First-principles data

Q: What does r²SCAN give for orthorhombic VP3 in Imm2?
A: The L* value is 76, the a* coordinate in CIELAB color space is 0.00, the b* is -2 and the C*_ab is 2.

Q: What does r²SCAN give for orthorhombic OsDyB2 in Pnma?
A: The L* value is 75, the a* coordinate in CIELAB color space is -2, the b* is 3 and the C*_ab is 3.

Q: What does r²SCAN+rVV10 give for orthorhombic In2Hg2ClF in Pmc2_1?
A: The L* value is 75, the a* coordinate in CIELAB color space is 1, the b* is -1 and the C*_ab is 1.

Task: estimate the r²SCAN result for hexagonal Al3RhHf2 in P6_3/mmc.
Answer: L* value 77, a* coordinate in CIELAB color space 0.00, b* 6 and C*_ab 6

Q: What does r²SCAN give for rhombohedral Cu4MgGe2 in R-3m?
A: The L* value is 81, the a* coordinate in CIELAB color space is 3, the b* is 11 and the C*_ab is 12.

Task: estimate the r²SCAN result for monoclinic Bi2Pd8As in C2/m.
Answer: L* value 79, a* coordinate in CIELAB color space 0.00, b* 5 and C*_ab 5

Q: What does r²SCAN give for tetragonal Co2YBP in I4mm?
A: The L* value is 75, the a* coordinate in CIELAB color space is -5, the b* is 11 and the C*_ab is 12.

Q: What does r²SCAN give for tetragonal AlPdCaSi2 in I-4m2?
A: The L* value is 72, the a* coordinate in CIELAB color space is 2, the b* is -4 and the C*_ab is 4.

Task: estimate the r²SCAN result for orthorhombic Ir4Zr3Ge2Si2 in Immm.
Answer: L* value 74, a* coordinate in CIELAB color space 1, b* -1 and C*_ab 1

Task: estimate the r²SCAN result for cubic Cr4CoCuS8 in F-43m.
Answer: L* value 62, a* coordinate in CIELAB color space -5, b* -7 and C*_ab 9

Task: estimate the r²SCAN result for hexagonal Al6CoSi2 in P-62m.
Answer: L* value 84, a* coordinate in CIELAB color space 0.00, b* -3 and C*_ab 3

Q: What does r²SCAN give for orthorhombic Pt3RuNb4 in Pmmm?
A: The L* value is 82, the a* coordinate in CIELAB color space is -2, the b* is 0.00 and the C*_ab is 2.

Q: What does r²SCAN give for cubic AgPdSc4 in F-43m?
A: The L* value is 81, the a* coordinate in CIELAB color space is -4, the b* is 10 and the C*_ab is 11.

Task: estimate the r²SCAN result for trigonal Y2CeN3 in P-3m1.
Answer: L* value 56, a* coordinate in CIELAB color space 0.00, b* -3 and C*_ab 3

Task: estimate the r²SCAN result for orthorhombic AlTi2Ge3 in Amm2.
Answer: L* value 76, a* coordinate in CIELAB color space 0.00, b* -1 and C*_ab 1

Task: estimate the r²SCAN result for orthorhombic Sc4AsS2 in Cmcm.
Answer: L* value 71, a* coordinate in CIELAB color space 1, b* 7 and C*_ab 7

Task: estimate the r²SCAN result for rhombohedral CaGeSi in R-3m.
Answer: L* value 72, a* coordinate in CIELAB color space 3, b* -4 and C*_ab 5

Q: What does r²SCAN give for tetragonal AgRuZrSc in P4mm?
A: The L* value is 74, the a* coordinate in CIELAB color space is 0.00, the b* is 3 and the C*_ab is 3.

Q: What does r²SCAN+U give for tetragonal RhMnO4 in I4_1md?
A: The L* value is 63, the a* coordinate in CIELAB color space is 1, the b* is 4 and the C*_ab is 4.

Q: What does r²SCAN give for Nb2BN in Cmcm?
A: The L* value is 74, the a* coordinate in CIELAB color space is 3, the b* is 1 and the C*_ab is 3.

Task: estimate the r²SCAN result for orthorhombic InNi2Ac2 in Cmmm.
Answer: L* value 81, a* coordinate in CIELAB color space -1, b* 3 and C*_ab 3

Task: estimate the r²SCAN result for monoclinic GaCaGe3 in P2_1/m.
Answer: L* value 74, a* coordinate in CIELAB color space 0.00, b* -2 and C*_ab 2

Task: estimate the r²SCAN result for cubic SnNi4Y in F-43m.
Answer: L* value 78, a* coordinate in CIELAB color space -3, b* 1 and C*_ab 4

Q: What does r²SCAN give for tetragonal Zn3Pt4MgCa2 in P-4m2?
A: The L* value is 84, the a* coordinate in CIELAB color space is -2, the b* is 9 and the C*_ab is 10.

Task: estimate the r²SCAN result for rhombohedral Zn2Pd4ScY in R-3m.
Answer: L* value 74, a* coordinate in CIELAB color space 0.00, b* 12 and C*_ab 12

Q: What does r²SCAN give for hexagonal Ni12Er2P7 in P-6?
A: The L* value is 73, the a* coordinate in CIELAB color space is 1, the b* is 6 and the C*_ab is 6.

Task: estimate the r²SCAN result for tetragonal CuRu4Nb3 in I4/mmm.
Answer: L* value 83, a* coordinate in CIELAB color space -1, b* 1 and C*_ab 1

Task: estimate the r²SCAN result for Y3Ni2Cu9 in Immm.
Answer: L* value 81, a* coordinate in CIELAB color space 3, b* 4 and C*_ab 5

Task: estimate the r²SCAN result for PdGeTe in Pca21.
Answer: L* value 81, a* coordinate in CIELAB color space 2, b* 0.00 and C*_ab 2

Q: What does r²SCAN+U give for orthorhombic thallium nickelate in Pnma?
A: The L* value is 55, the a* coordinate in CIELAB color space is 2, the b* is 0.00 and the C*_ab is 2.

Task: estimate the r²SCAN result for rhombohedral TiScN2 in R-3m.
Answer: L* value 51, a* coordinate in CIELAB color space 5, b* 1 and C*_ab 5

Task: estimate the r²SCAN+rVV10 result for trigonal HfTeS in P3m1.
Answer: L* value 73, a* coordinate in CIELAB color space 2, b* 23 and C*_ab 23